Computed values

crystal	symmetry	system	theory	remark	result
Sc2SnTe4	C2/m	-	HSE06+SOC	-	thermopower S (undoped, T = 300 K) -126 μV/K; thermopower S (undoped, T = 600 K) -82 μV/K; thermopower S (undoped, T = 900 K) -59 μV/K
PbHgBeSe4	Aem2	-	TM	doubtful: it includes the strain energy of another functional's geometry	total energy with respect to the I-4-ordered phase 29.27 meV/atom
Sn4AuAg	I-4m2	-	DFT (r2SCAN)	-	optical absorption per unit volume of a small spherical particle in water between 400 and 700 nm 6.4 μm²/μm³; optical absorption per unit volume of a small spherical particle in water between 700 and 1350 nm 1.4 μm²/μm³
ZnPd2Ni4Nb	P-4m2	-	MACE-MPA-0 (machine-learned potential)	-	Voigt–Reuss–Hill shear modulus 79.33 GPa; Hill Young's modulus EH 206.8 GPa; c11 260.8 GPa; c12 150.0 GPa; c13 133.8 GPa; c33 229.9 GPa
VRbCs2O4	P2_1/m	-	DFT (r2SCAN)	-	shortest V–O bond length 1.71 Å; shortest Rb–O bond length 2.72 Å; shortest Cs–O bond length 2.96 Å
beta-tungsten diphosphide	-	(100) biaxial strain, ε = +1%	MACE-MPA-0 (machine-learned potential)	-	lowest Γ-point phonon frequency excluding acoustic modes (imaginary reported as negative) 92.46 1/cm
WBi4Ag2O10	Pc	-	HSE06 with spin-orbit coupling	-	proportion of Rashba-type spin texture at the CB edge calculated with HSE06 37 %; fraction of the CBM spin texture along a single axis (HSE06) 98 %; overall uniaxial spin fraction at the conduction band minimum in HSE06 97 %; valley splitting energy at the top of the valence band with the HSE06 hybrid functional 0.000 meV; HSE06 lowest direct band gap minus fundamental band gap, both including spin–orbit coupling 0.00 eV
CuZrF6·4H2O	P2_1/c	v_O^{0}, Wyckoff 4e, x = 0.25, y = 0.62, z = 0.43, oxygen-rich growth conditions	r2SCAN+rVV10	-	unrelaxed defect formation energy 6.90 eV; ΔM_tot 0.0 μ_B
ordered In0.2Ga0.8N	R3m	-	DFT (r2SCAN)	without LO-TO splitting	highest Γ-point phonon frequency 737 1/cm
Sr6AsP2N	P21/c	-	r2SCAN+rVV10	-	shortest Sr–N bond length 2.59 Å; shortest Sr–As bond length 2.99 Å; shortest Sr–P bond length 3.04 Å
a-C0.6Si0.31H0.09 (mass density 2.423 g cm⁻³)	-	-	r2SCAN+rVV10	a learned potential made the glass; this method failed its lab check; its conductivities tend to be low	vibrational thermal conductivity at 600 K in the Allen–Feldman model 1.20 W/m-K
PuFeCsS3	P2_1/m	-	r2SCAN+rVV10	-	magnetization 0.068 T; DOS spin polarization at EF 100 %
a-La0.4O0.6	-	Y_La, site average	DFT (r2SCAN)	the same calculation in HSE06 failed its lab check; a learned potential made the glass	(0/1+) charge transition level above the VBM 0.04 eV; (1-/0) charge transition level above the VBM 3.45 eV
rutile titanium dioxide	P4_2/mnm	F_O	hybrid DFT (HSE06)	sensitive to the host's soft mode	net spin magnetic moment ms at defect charge +1 0 μ_B; net spin magnetic moment ms at defect charge 0 1 μ_B
PbTlF3(210) slab	Pm-3m	alternate slab termination	r2SCAN+rVV10	perhaps lowered by a distortion	surface energy σ 0.01 J m-2
Al6RhNi3Nb2	I4mm	at 5 gigapascals	PET-MAD-S 1.6 (machine-learned potential)	-	lowest Γ-point phonon frequency excluding acoustic modes (imaginary reported as negative) 131.8 1/cm